Calculated properties

| crystal | symmetry | theory | result |
|---|---|---|---|
| Au5 K3 Pb1 | Imma, orthorhombic | r2SCAN | Fermi-level DOS including spin-orbit effects 0.20 per eV per atom |
| Pd8 Sn1 Te2 | C2/m, monoclinic | r2SCAN | Fermi-level DOS including spin-orbit effects 0.36 per eV per atom |
| Ca3 P3 Pt2 | Cmcm, orthorhombic | r2SCAN | Fermi-level DOS including spin-orbit effects 0.25 per eV per atom; atomisation energy per atom including spin-orbit effects 4.56 eV atom⁻¹ |
| Sr5Ag2Au | I4/mcm | r2SCAN | Fermi-level DOS including spin-orbit effects 0.58 per eV per atom |
| La2MgPt6B | R-3m | r2SCAN | Fermi-level DOS including spin-orbit effects 0.30 per eV per atom; atomisation energy per atom including spin-orbit effects 5.56 eV atom⁻¹ |
| Co2 Ir1 Zr3 | Cmmm, orthorhombic | r2SCAN | Fermi-level DOS including spin-orbit effects 0.59 per eV per atom; atomisation energy per atom including spin-orbit effects 5.95 eV atom⁻¹ |
| Al1 Pt2 V1 | P4/mmm, tetragonal | r2SCAN | Fermi-level DOS including spin-orbit effects 0.31 per eV per atom; atomisation energy per atom including spin-orbit effects 5.47 eV atom⁻¹ |
| Au1 Co1 Ir2 La6 | R3, rhombohedral | r2SCAN | Fermi-level DOS including spin-orbit effects 0.75 per eV per atom |
| Pt3 Y1 | P6_3/mmc, hexagonal | r2SCAN | Fermi-level DOS including spin-orbit effects 0.85 per eV per atom; atomisation energy per atom including spin-orbit effects 5.87 eV atom⁻¹ |
| La4SnAsTe2 | P2/m | r2SCAN+rVV10 | Fermi-level DOS including spin-orbit effects 0.31 per eV per atom |
| In4GaSn5 | Cmmm | r2SCAN | Fermi-level DOS including spin-orbit effects 0.50 per eV per atom |
| Au1 Sn1 | I4/mmm, tetragonal | r2SCAN | Fermi-level DOS including spin-orbit effects 0.46 per eV per atom |
| Cu1 Ir1 Sc1 Sn1 | F-43m, cubic | r2SCAN | Fermi-level DOS including spin-orbit effects 0.48 per eV per atom |
| Au1 Cu1 Zr6 | Pm-3, cubic | r2SCAN | Fermi-level DOS including spin-orbit effects 1.17 per eV per atom |
| C3 Si3 Ta4 Ti2 | C2/c, monoclinic | r2SCAN | Fermi-level DOS including spin-orbit effects 0.44 per eV per atom; atomisation energy per atom including spin-orbit effects 7.03 eV atom⁻¹ |
| Ag1 Ir1 S3 Sn1 | Cmcm, orthorhombic | r2SCAN | Fermi-level DOS including spin-orbit effects 0.07 per eV per atom |
| Au2 Zn6 Zr1 | C2/m, monoclinic | r2SCAN | Fermi-level DOS including spin-orbit effects 0.31 per eV per atom |
| Al1 Ba1 Pt2 Sc1 | I-4m2, tetragonal | r2SCAN | Fermi-level DOS including spin-orbit effects 0.64 per eV per atom |
| Hf2NiGe2 | C2/m | r2SCAN | Fermi-level DOS including spin-orbit effects 0.52 per eV per atom |
| Ir1 Pd1 Te4 | P2/m, monoclinic | r2SCAN+rVV10 | Fermi-level DOS including spin-orbit effects 0.33 per eV per atom |
| Am2 N4 P1 | Pnma, orthorhombic | r2SCAN | Fermi-level DOS including spin-orbit effects 0.64 per eV per atom |
| Li2 Np1 Pa1 S4 | P2/m, monoclinic | r2SCAN | Fermi-level DOS including spin-orbit effects 0.37 per eV per atom |
| Cl3 I1 Mn1 | P2_1/c, monoclinic | r2SCAN+U+rVV10 | Fermi-level DOS including spin-orbit effects 0.37 per eV per atom |
| Y4In3Te8 | C2/m | r2SCAN+rVV10 | Fermi-level DOS including spin-orbit effects 0.47 per eV per atom |
| Ca1 Eu2 O6 Sb1 | P2_1/c, monoclinic | r2SCAN | Fermi-level DOS including spin-orbit effects 1.04 per eV per atom |
| Cu1 Ir1 La4 | P2_1/m, monoclinic | r2SCAN | Fermi-level DOS including spin-orbit effects 1.11 per eV per atom; atomisation energy per atom including spin-orbit effects 4.64 eV atom⁻¹ |
| Rb2ThPuTe4 | P2/m | r2SCAN+rVV10 | Fermi-level DOS including spin-orbit effects 0.60 per eV per atom |
| P1 Pt8 Y2 | Amm2, orthorhombic | r2SCAN | Fermi-level DOS including spin-orbit effects 0.41 per eV per atom; atomisation energy per atom including spin-orbit effects 5.71 eV atom⁻¹ |
| Cd2 Eu1 Pb2 Sr1 | P3m1, trigonal | r2SCAN | Fermi-level DOS including spin-orbit effects 0.15 per eV per atom |
| Ca3 In7 Ir4 | C2/m, monoclinic | r2SCAN | Fermi-level DOS including spin-orbit effects 0.46 per eV per atom |
| Bi2 Ce1 Li1 | P4/nmm, tetragonal | r2SCAN+rVV10 | Fermi-level DOS including spin-orbit effects 0.24 per eV per atom |
| Au3 Sn5 Sr2 | Ibam, orthorhombic | r2SCAN | Fermi-level DOS including spin-orbit effects 0.37 per eV per atom |